Compound & Space group & System & Functional & Work function [eV] & measured \\
\hline
(010)-oriented LaIrIn2 surface & Cmcm & - & PBEsol & 3.17 & - \\
(001)-oriented tetragonal WSi2 surface & I4/mmm & Si-terminated, with W beneath & r2SCAN & 4.60 & WSi2 (I4/mmm): work function = 4.62 eV \\
(013)-oriented WNiB2 surface & Pmma & no spin & r2SCAN & 4.75 & - \\
(131)-oriented Sc6GeTe3Se2 surface & C2/m & Sc-terminated, with Sc4GeTe3Se2 beneath & r2SCAN & 3.38 & - \\
(20-1)-oriented FeCr2S4 surface & C2/m & S-terminated, with Cr beneath & r2SCAN & 5.02 & - \\
(100)-oriented Sr2Ca3Ag2 surface & C2/m & Ca-terminated, with SrAg beneath & r2SCAN & 2.79 & - \\
(10-11)-oriented Ru surface & - & 10.2 Å film & MS-B86bl & 4.84 & Ru (P63/mmc): work function = 4.5 eV \\
(101)-oriented Dy2Ni2Al surface & Immm & Al-terminated, with Dy beneath & r2SCAN & 3.78 & - \\
(001)-oriented Ta2W surface & I4/mmm & Ta-terminated, with W beneath & r2SCAN & 3.97 & - \\
CaPb3 & Pm-3m & (110) surface, ending in half a plane of Pb over CaPb & r2SCAN & 3.61 & - \\
MgZr & - & (001)-oriented film, about 10 Å thick ({100} on the underlying cubic axes), with Cd for the outermost Mg & PBEsol & 3.78 & - \\
(103)-oriented ScRuSn surface & I4/mmm & terminated by half a plane of Ru, with Sc beneath & r2SCAN & 3.43 & - \\